Computed values

Hf<sub>2</sub>TiPt<sub>9</sub> (P4/mmm) by r2SCAN → average Hf Bader charge 2.01 e, average Ti Bader charge 1.70 e, average Pt Bader charge -0.64 e
Cu<sub>2</sub>HgGeS<sub>2</sub>Te<sub>2</sub> (110) (Fmm2), thickness t = 5.8 Å by PBEsol → VBM depth below vacuum 5.53 eV
Y<sub>2</sub>PtAu<sub>3</sub>Ga<sub>4</sub> (P-4m2) by r2SCAN (remark: metallic, and in good metals electrons carry most of the heat) → ratio of bulk modulus to shear modulus 4.39, v<sub>l</sub> 3.73 km s⁻¹, shear wave velocity 1.56 km s⁻¹, average sound velocity 1.76 km s⁻¹, Debye temperature T<sub>D</sub> 196 K, amorphous limit of the lattice thermal conductivity 0.53 W/mK
Ho<sub>3</sub>Er<sub>3</sub>MnBi<sub>2</sub> (11-21) (P-62m) by r2SCAN → specific surface energy 1.07 J m-2
Sr<sub>2</sub>SiS<sub>4</sub> (P2<sub>1</sub>) by r2SCAN → mass per unit volume 3.18 g/cc, formation energy ΔE<sub>cp</sub> relative to the most competing phases -61 meV atom⁻¹, E<sub>coh</sub> 4.69 eV/atom [measured: Sr2SiS4 (monoclinic, P21/m): density = 3.23 g/cm³ (X-ray density)]
MgAgAu<sub>2</sub>Zn (P2<sub>1</sub>/m) by r2SCAN → elastic shear modulus 21.5 GPa, E-modulus 60.3 GPa, Poisson ratio 0.40, mass per unit volume 11.7 g/cc, inverse volume compressibility 103 GPa, A<sub>U</sub> 19
Cd2SnSiP4 (I-4) by HSE06 → calculated E<sub>g</sub>^dir 2.021 eV, hole effective mass (harmonic mean over directions) 0.332 m_e
HgInGaO<sub>4</sub> (Imma) by r2SCAN → mass per unit volume 8.27 g/cc, formation energy ΔE<sub>cp</sub> relative to the most competing phases 45 meV atom⁻¹, E<sub>coh</sub> 3.92 eV/atom
Ca<sub>5</sub>PdAg<sub>2</sub> (Pbam) by r2SCAN → ρ × λ (worst axis) 33.8 ×10⁻¹⁶ Ω m²
CoV3O8 (P1) by r²SCAN+U → Weiss temperature θ<sub>W</sub> -19 K
Pd<sub>3</sub>CuAs (P2<sub>1</sub>/m) by r2SCAN → minimum Pd–As interatomic distance 2.42 Å, minimum Cu–As interatomic distance 2.45 Å
Nb<sub>2</sub>AuC (R-3m) by PBEsol → lowest ω<sub>opt</sub>(Γ) (< 0 if imaginary) 77.68 1/cm
Cs2NaInBi2 (Ibam) by r²SCAN+rVV10 → stiffness matrix element C<sub>44</sub> 3.6 GPa, stiffness matrix element C<sub>55</sub> 12.9 GPa, stiffness matrix element C<sub>66</sub> 4.0 GPa
U<sub>3</sub>Ir<sub>3</sub>Sb<sub>4</sub> (I-43d), point defect Va<sub>Sb</sub><sup>0</sup>, μ_Sb at the Sb-rich limit by r2SCAN (remark: Another defect let the crystal relax to a form that is 4 meV per atom lower, so the crystal may be unstable, though in a metal so small a gain may come from the sampling of k-points) → unrelaxed defect formation energy 2.89 eV
Rb<sub>2</sub>LiAmBr<sub>6</sub> (Fm-3m) by HSE06 → calculated min. direct gap 2.49 eV
Ba2ZnIn3 (Cm) by r2SCAN → stiffness matrix element C<sub>44</sub> 27.6 GPa, stiffness matrix element C<sub>55</sub> 15.6 GPa, stiffness matrix element C<sub>66</sub> 27.3 GPa, stiffness matrix element C<sub>15</sub> -5.1 GPa, stiffness matrix element C<sub>25</sub> 3.1 GPa, stiffness matrix element C<sub>35</sub> -7.7 GPa
MgZnSe2 (Cm), N on Se's site, site 2a at 0.44 0 0.8 by r²SCAN+rVV10 with HSE06 band edges (remark: further charges may be stable) → no. of unpaired e⁻ (charge 0) 1, no. of unpaired e⁻ (charge -1) 0.00
Nb (110)/Te (10-10) by r²SCAN+rVV10 with HSE06 band edges (remark: this method failed a lab check: a barrier's change between two metals on one substrate) → Schottky barrier to the conduction band 0.437 eV, Schottky barrier to the valence band -0.0250 eV
GdSeF (P4/nmm) by r2SCAN → V<sub>zz</sub> at the Gd nucleus 6.27 ×10²¹ V/m², Gd-site field-gradient asymmetry parameter 0.00, magnitude of C<sub>Q</sub>(Gd) 193 MHz, maximum gadolinium nuclear quadrupole resonance (NQR) frequency 96.3 MHz, V<sub>zz</sub> at the Se nucleus -4.60 ×10²¹ V/m², Se-site field-gradient asymmetry parameter 0.00
MnGe<sub>13</sub>Si<sub>17</sub>P (Pm) by r2SCAN → Néel temperature 93 K, magnetic transition temperature from mean-field theory (MFT) 380 K, Weiss temperature θ<sub>W</sub> -354 K, spin-wave bandwidth 62 meV, spin-wave velocity v<sub>sw</sub> (maximum) 36 km s⁻¹
La<sub>2</sub>PtCuN (P4/mmm) by PET-OMat-S (machine-learned potential) → lowest ω<sub>opt</sub>(Γ) (< 0 if imaginary) 33.49 1/cm
alpha-B2O3 (P3121) by a photodiode's simulation (drift-diffusion, with HSE06's gap and AMSET on r²SCAN's bands) → η × f<sub>3dB</sub> 0.00 GHz, quantum efficiency under 248 nm illumination 0.00 %
cubic Rb<sub>2</sub>TiF<sub>6</sub> (Fm-3m), positive charge carriers (holes) by r²SCAN + spin-orbit coupling (remark: The holes are so heavy that they may hop rather than move in bands, which the calculation assumes) → thermopower at 600 K for a doping level of 1e+18 cm⁻³ 892 μV K⁻¹, thermopower at 600 K for a doping level of 1e+19 cm⁻³ 694 μV K⁻¹, thermopower at 600 K for a doping level of 1e+20 cm⁻³ 496 μV K⁻¹, thermopower at 600 K for a doping level of 1e+21 cm⁻³ 296 μV K⁻¹
CaAl<sub>2</sub>Ge<sub>2</sub>O<sub>8</sub> (P-3), CB electrons by r²SCAN + spin-orbit coupling → thermopower at 900 K for a doping level of 1e+18 cm⁻³ -534 μV K⁻¹, thermopower at 900 K for a doping level of 1e+19 cm⁻³ -337 μV K⁻¹, thermopower at 900 K for a doping level of 1e+20 cm⁻³ -156 μV K⁻¹